LiNbO3-type nickel titanium oxide was studied in r2SCAN+U, where its one-dimensional r.m.s. amplitude of vibration of nickel atoms at 0 K equals 0.039 Å, its one-dimensional r.m.s. amplitude of vibration of titanium atoms at 0 K equals 0.038 Å and its one-dimensional r.m.s. amplitude of vibration of oxygen atoms at 0 K equals 0.053 Å.

Within r2SCAN+rVV10, IrTe6Br3 (R-3c) is found to have a one-dimensional r.m.s. amplitude of vibration of iridium atoms at 0 K of 0.031 Å, a one-dimensional r.m.s. amplitude of vibration of tellurium atoms at 0 K of 0.039 Å and a one-dimensional r.m.s. amplitude of vibration of bromine atoms at 0 K of 0.060 Å.

Within r²SCAN, Bi2MgHfO6 (#146) is found to have a one-dimensional r.m.s. amplitude of vibration of bismuth atoms at 0 K of 0.033 Å, a one-dimensional r.m.s. amplitude of vibration of magnesium atoms at 0 K of 0.050 Å, a one-dimensional r.m.s. amplitude of vibration of hafnium atoms at 0 K of 0.029 Å and a one-dimensional r.m.s. amplitude of vibration of oxygen atoms at 0 K of 0.058 Å.

Within r²SCAN, Sr2WN3 (#2) is found to have a one-dimensional r.m.s. amplitude of vibration of strontium atoms at 0 K of 0.041 Å, a one-dimensional r.m.s. amplitude of vibration of tungsten atoms at 0 K of 0.028 Å and a one-dimensional r.m.s. amplitude of vibration of nitrogen atoms at 0 K of 0.062 Å.